First-principles data

Li2AgSn [F-43m] | DFT-PBEsol | conventional cell volume (16 atoms) 273.6 Å³ | volume per atom 17.10 Å³
Bi2NiMnO6 [C2/c] | r²SCAN+U | volume of the unit cell 469.6 Å³ | number of formula units Z 4 | volume per atom 11.74 Å³
Fr2TlInCl6 [Fm-3m, No. 225] | PET-MAD-S 1.6+D3(BJ) (machine-learned potential) | volume of the unit cell 1329 Å³ | number of atoms in the cell 40
CaPdSi [P2_1/c, No. 14] | DFT-r2SCAN | conventional cell volume (Z = 4) 235.1 Å³ | volume per atom 19.59 Å³
SbAs3O9 [Cc, No. 9] | DFT-r2SCAN | volume of the unit cell (52 atoms) 774.3 Å³
CsZn4As3 [P4/mmm, No. 123] | DFT (LDA) | volume of the unit cell (8 atoms) 173.6 Å³
CuMnO3 [P-1, No. 2] | r²SCAN+U | unit cell volume (Z = 2) 96.90 Å³ | volume per atom 9.690 Å³
Sr2TiRuO6 [P4/mmm, No. 123] | DFT-PBEsol (remark: doubtful) | unit cell volume 118.3 Å³ | number of formula units Z 1
VGeSb [I4mm, No. 107] | N12 | volume of the conventional unit cell (6 atoms) 98.26 Å³
Ta2Zr3CN4 [Amm2, No. 38] | PET-OMat-S (machine-learned potential) | unit cell volume (20 atoms) 239.2 Å³
rocksalt germanium monosulfide | rVV10 | conventional cell volume 167.1 Å³ | number of atoms in the cell 8 | volume per atom 20.89 Å³
scandium(III) sulfide [P-3m1, No. 164] | r²SCAN+D3(BJ) | cell volume V 106.9 Å³ | number of formula units Z 1
zirconium monogermanide [P6_3/mmc, No. 194] | DFT-r2SCAN | cell volume V 85.84 Å³ | number of atoms in the cell 4 | volume per atom 21.46 Å³
CsCuCdS2 [Cmme, No. 67] | DFT-HSE06 | unit cell volume (Z = 4) 561.8 Å³
CaBeAsF [P4/nmm] | DFT-r2SCAN | volume of the unit cell (8 atoms) 124.1 Å³
LaYZn2In2 [P-3m1, No. 164] | DFT-PBEsol | unit cell volume (6 atoms) 140.3 Å³ | volume per atom 23.39 Å³